{"formula": "NbCrGa", "sg": "Amm2", "xc": "r²SCAN", "calculated band gap [eV]": 0.00}
{"formula": "tetragonal SnO₂(100) covered by monoclinic ZrSe₃(001)", "xc": "r2SCAN+rVV10", "work of separation [J/m²]": 0.264, "shortest distance across [Å]": 3.16, "interface dipole [eV]": -0.521}
{"formula": "post-aragonite SrCO3", "sg": "Pmmn", "xc": "r²SCAN", "remark": "elastically unstable", "elastic constant (C44) [GPa]": 50.5, "elastic constant (C55) [GPa]": -39.6, "elastic constant (C66) [GPa]": 16.2}
{"formula": "TlY3N2", "sg": "P63/mmc", "xc": "HSE", "net moment [μB per atom]": 0.00}
{"formula": "TiNiCu₂", "sg": "No. 11", "case": "biaxially strained by +1% in the (001) plane", "xc": "HSE", "calculated band gap [eV]": 0.00}
{"formula": "Cu₄Au₃", "sg": "No. 71", "xc": "r²SCAN", "calculated band gap [eV]": 0.00}
{"formula": "Ba₄Re₆O₁₉", "sg": "No. 197", "xc": "r²SCAN", "permittivity at 633 nm (ε1)": 1.1, "permittivity at 633 nm (ε2)": 3.2}
{"formula": "RbYbInSe₃", "sg": "No. 63", "xc": "r2SCAN+rVV10", "calculated band gap [eV]": 0.00}
{"formula": "Ho₅Ir₃", "sg": "No. 193", "xc": "r²SCAN", "mean Bader charge (Ho) [e]": 1.40, "mean Bader charge (Ir) [e]": -2.33}
{"formula": "PaRu₃C", "sg": "No. 221", "xc": "r2SCAN+rVV10", "density [g/cm³]": 12.75, "energy above competing phases [meV/atom]": 110, "cohesive energy [eV/atom]": 7.26, "states at Fermi level [per eV per atom]": 0.54}
{"formula": "Mg₅Au₂", "sg": "No. 72", "xc": "r²SCAN", "elastic constant (C11) [GPa]": 104, "elastic constant (C12) [GPa]": 58.1, "elastic constant (C13) [GPa]": 49.7, "elastic constant (C22) [GPa]": 98.0, "elastic constant (C23) [GPa]": 37.3, "elastic constant (C33) [GPa]": 104}
{"formula": "Ba₂Ag₃P₄", "sg": "No. 72", "xc": "r²SCAN", "field gradient Vzz (Ba) [×10²¹ V/m²]": -2.47, "field gradient's asymmetry (Ba)": 0.77, "quadrupole coupling size (Ba) [MHz]": 14.1, "highest NQR line (Ba) [MHz]": 7.70}
{"formula": "HgNp2Br6", "sg": "P-31m", "xc": "r2SCAN+rVV10", "volume [Å³ per atom]": 39.9}
{"formula": "Ca(H₂SO₄)₂(HSO₄)₂ (0 1 0) surface", "sg": "No. 2", "case": "top layer 2 H (out of H₂O₂), then 2 O (out of H₂O₂) and O", "xc": "r2SCAN+rVV10", "surface energy [J/m²]": 0.27}
{"formula": "Na₂ReF₆", "sg": "No. 164", "xc": "OFR2", "remark": "doubtful: it includes the strain energy of another functional's geometry", "energy of formation [eV per atom]": -2.32}
{"formula": "Mn2Ga5", "sg": "P4/mbm", "case": "+1.2% biaxial strain in the (110) plane", "xc": "GGA-PBEsol", "lattice constant a [Å]": 8.677, "lattice constant c [Å]": 2.680, "density [g/cm³]": 7.547, "mean distance to the nearest neighbour [Å]": 2.590, "shortest distance from Ga to its first shell of neighbours [Å]": 2.551, "longest distance from Ga to its first shell of neighbours [Å]": 2.845, "lab value": "unstrained Mn2Ga5 (κ, Hg5Mn2 type, P4/mbm): a = 8.8, c = 2.69 Å"}
{"formula": "CaSnN₂", "sg": "No. 122", "xc": "r²SCAN", "volume [Å³ per atom]": 15.8}
{"formula": "KYbBr₃", "sg": "No. 221", "xc": "GGA-PBEsol", "remark": "doubtful", "hole mass (harmonic mean over directions) [m_e]": 1.281}
{"formula": "Y₄IrCl₅", "sg": "No. 12", "xc": "r2SCAN+rVV10", "states at Fermi level with spin-orbit coupling [per eV per atom]": 0.35, "cohesive energy with spin-orbit coupling [eV/atom]": 5.06}
{"formula": "IrPt2AgO6", "sg": "R3", "xc": "r2SCAN+rVV10", "remark": "doubtful: the gap is so narrow that the bands may be crossed or inverted", "calculated smallest direct gap [eV]": 0.257}
{"formula": "PbBi₄Te₇", "sg": "No. 164", "xc": "r2SCAN+rVV10 shifted to the HSE06 gap", "calculated onset above band gap [eV]": 0.24, "onset of direct absorption at 10 per μm [eV]": 1.47, "direct absorption at 589 nm [per μm]": 82, "efficiency of an ideal solar cell 0.5 μm thick by direct absorption [%]": 24.0}
{"formula": "C₄H₂Ag₂O₄", "sg": "No. 14", "xc": "r2SCAN+rVV10", "electrons per atom (filled shells, Ag 4d)": 9.8, "band centre from the valence band top (filled shells, Ag 4d) [eV]": -2.32, "electrons per atom (filled shells, H 1s)": 0.6, "band centre from the valence band top (filled shells, H 1s) [eV]": -6.41, "electrons per atom (filled shells, C 2p)": 2.2, "band centre from the valence band top (filled shells, C 2p) [eV]": -5.89}
{"formula": "La₈CoRuRh₂ (0 0 1) surface", "sg": "No. 10", "case": "top layer a half layer of Rh, then 2 La", "xc": "r²SCAN", "outer atoms move out from slab middle (Rh) [Å]": -0.42}
{"formula": "Mo₅C₂", "sg": "No. 15", "case": "F in an interstitial position (Fᵢ)", "xc": "r²SCAN", "binding energy of one added F atom [eV]": 0.16, "volume that one added F atom takes up [Å³]": 10.4, "change of the cell's net moment with one F atom added [μB]": 0.00}
{"formula": "NaFeN", "sg": "No. 14", "xc": "r²SCAN", "distance to the next valence band of its spin [eV]": 0.15}
{"formula": "Ti₂MoC", "sg": "No. 12", "xc": "r²SCAN", "lowest optical phonon at the zone centre (negative if imaginary) [cm⁻¹]": 124.8}
{"formula": "VOF₃", "sg": "No. 14", "xc": "r2SCAN+rVV10", "electron mass (at 42° from c) [m_e]": 17}
{"formula": "La₃RhAg", "sg": "No. 62", "xc": "r²SCAN", "plasma frequency [eV]": 2.18, "rms Fermi velocity [×10⁵ m/s]": 2.36, "resistivity times mean free path [×10⁻¹⁶ Ω m²]": 26.5, "lowest plasma frequency [eV]": 1.75, "highest plasma frequency [eV]": 2.61, "resistivity times mean free path along best axis [×10⁻¹⁶ Ω m²]": 19.5}
{"formula": "stannite Cu2ZnGeS4", "sg": "I-42m", "case": "holes", "xc": "PBEsol on HSE06 bands with spin–orbit coupling", "drift mobility at 300 K (a) [cm²/(V s)]": 80, "drift mobility at 300 K (c) [cm²/(V s)]": 100}
{"formula": "CdGeSe₃", "sg": "No. 21", "xc": "r2SCAN+rVV10", "net moment [μB per atom]": 0.00}
{"formula": "Rb₃CdF₆", "sg": "No. 14", "xc": "r²SCAN", "states at the Fermi level per eV per atom of its element (Cd 4d)": 1.51, "states at the Fermi level per eV per atom of its element (F 2p)": 1.10}
{"formula": "CaAl₂SiO₆", "sg": "No. 9", "xc": "r²SCAN", "largest Pockels coefficient [pm/V]": 1.58, "largest n3r [pm/V]": 8.12, "largest n3r over the permittivity along the field [pm/V]": 0.95}